Bi₅V₃O₁₅ in P1, triclinic (temperature: 400) was studied in HSE06 hybrid DFT, where its lattice thermal conductivity in its best direction at 400 K by the Boltzmann equation in HSE06 equals 1.15 W/(m K), its mean lattice thermal conductivity with one isotope of each element at 400 K by the Boltzmann equation in HSE06 equals 0.93 W/(m K), its share of the heat-carrying phonons' scattering that is by four-phonon collisions at 400 K by the Boltzmann equation in HSE06 equals 21.0 %, its free path beyond which half of the heat is carried at 400 K by the Boltzmann equation in HSE06 equals 5.8 nm, its lattice thermal conductivity along a at 400 K by the Boltzmann equation in HSE06 equals 0.86 W/(m K) and its lattice thermal conductivity along b at 400 K by the Boltzmann equation in HSE06 equals 1.12 W/(m K).